formula, space group, case, experimental value, theory, remark, result
Tm2S3 (thulium sulfide), #62, -, -, the Bethe-Salpeter equation for an X-ray absorption spectrum (on r²SCAN's bands), at one of S's 3 sites, BSE absorption cross-section at the first S K-edge peak 0.20 Mb
UTl2S2Br4, #12, -, -, r²SCAN+rVV10, -, ΔHf -1.1 eV per atom
InRh4S8 (indium rhodium sulfide), #216, -, -, r2SCAN, -, normalized first moment of the occupied S 3p projected density of states about EF -3.31 eV
LaTiPO, P4/nmm, -, -, r2SCAN, -, volume-normalized absorption cross section of a small nanosphere in water (400–700 nm) 7.8 μm²/μm³; volume-normalized absorption cross section of a small nanosphere in water (700–1350 nm) 12 μm²/μm³
amorphous (Zr0.57Si0.26Hf0.17)O2, -, -, -, r²SCAN+rVV10, a learned potential made the glass; this method failed its lab check; its conductivities tend to be low, Allen-Feldman thermal conductivity at 600 K 1.01 W m⁻¹ K⁻¹
GeVO4, #82, -, -, r²SCAN+U, -, elastic stiffness constant C11 39.0 GPa; elastic stiffness constant C12 -5.8 GPa; elastic stiffness constant C13 16.0 GPa; elastic stiffness constant C33 58.4 GPa; elastic stiffness constant C44 9.0 GPa; elastic stiffness constant C66 10.6 GPa
Ca2NpHfN4 (calcium neptunium hafnium nitride), #10, -, -, r2SCAN, -, minimum Hf–N interatomic distance 2.23 Å; minimum Np–N interatomic distance 2.34 Å; minimum Ca–N interatomic distance 2.49 Å
FeGaAl, I4mm, -, -, HSE12, -, theoretical minimum direct band gap 2.010 eV
K3SiNO3F6, #194, n-type carriers, -, r²SCAN + SOC, "The electrons are so heavy that they may hop rather than move in bands, which the calculation assumes", maximum S²σ/τ at room temperature 3.6 ×10¹⁰ W/(m K² s); maximum S²σ/τ at 600 K 3.0 ×10¹⁰ W/(m K² s); maximum S²σ/τ at 900 K 2.3 ×10¹⁰ W/(m K² s)
Li2MgSnSe4 (lithium magnesium tin selenide), #82, -, Li2MgSnSe4 (orthorhombic): band gap 2.62 eV, HSE06, -, theoretical band-gap energy 2.8 eV
Nb-Mn-Al compound NbMnAl, #74, -, -, r²SCAN + SOC, -, magnetic anisotropy energy density 0.64 MJ/m³; anisotropy energy E_ani 0.18 meV per magnetic atom
YSm3O4Br4, #107, -, -, PBEsol, -, net magnetization 1.2 μ_B/atom
C6H6N4S2, P21/c, -, -, r²SCAN+rVV10, -, theoretical minimum direct band gap 2.89 eV
Ca2TeO5, C2/c, at 300 K, -, r2SCAN, -, lattice thermal conductivity along the a axis within a single 100 nm grain 3.2 W m⁻¹ K⁻¹; lattice thermal conductivity κL of an individual 100 nm crystallite along the b axis 3.3 W m⁻¹ K⁻¹; grain-interior phonon thermal conductivity parallel to c at 100 nm grain size 4.6 W m⁻¹ K⁻¹
YPSe3S, #2, interstitial sulfur, -, r²SCAN+rVV10 with HSE06 band edges, further charges may be stable, ZPL (e⁻ capture at q = +2) 1.91 eV; reorganisation energy λ for electron capture by a centre of charge +2 0.65 eV; average vibrational quantum for electron capture by a centre of charge +2 22 meV; Huang–Rhys factor (lower bound) for electron capture in the +2 charge state 29.4; classical ΔEb for nonradiative electron capture at charge +2 0.60 eV; PL peak position for radiative electron capture by the +2 charge state 1.25 eV
SrPuV2O8 (strontium plutonium vanadium oxide), #119, -, -, r2SCAN, -, Pu spin moment magnitude (with SOC) 3.43 Bohr magnetons; net spin moment with SOC 3.84 μB per formula unit
Li3Y2NpS6 (lithium yttrium neptunium sulfide), #12, -, -, r2SCAN, -, net magnetization 0.0 μ_B/atom
Y2Cu2SnSi, P-6m2, -, -, r2SCAN, -, volume-normalized absorption cross section of a small nanosphere in water (400–700 nm) 21 μm²/μm³; volume-normalized absorption cross section of a small nanosphere in water (700–1350 nm) 4.3 μm²/μm³
Ag2CrO2, P-3m1, -, -, PBEsol, without LO-TO splitting, top zone-centre optical mode 558 cm⁻¹
Cu-Zn compound CuZn5, #65, on the lattice of AgZn5, -, SCAN+rVV10, -, DOS near EF (about ±0.2 eV) 0.304 states/eV per atom
AgZnNi2F8 (silver zinc nickel fluoride), #12, -, -, r²SCAN+U, without LO-TO splitting, top zone-centre optical mode 515 cm⁻¹
cubic MgO(100)/cubic SrTe(100), -, -, -, r²SCAN+rVV10, -, separation work 0.413 J/m²; closest atomic contact across the interface 2.71 Å; interfacial dipole -0.636 eV
K4Np3PuS8 (potassium neptunium plutonium sulfide), #166, -, -, r²SCAN+rVV10, -, occupation n_5f per Pu atom 5.3; centroid of the occupied Pu 5f PDOS (E_VBM = 0) -1.04 eV; occupation n_3p per S atom 4.8; centroid of the occupied S 3p PDOS (E_VBM = 0) -3.35 eV
AgMn7O12 (silver manganese oxide), #204, -, -, r²SCAN+U, -, minimum Mn–O interatomic distance 1.92 Å; minimum Ag–O interatomic distance 2.68 Å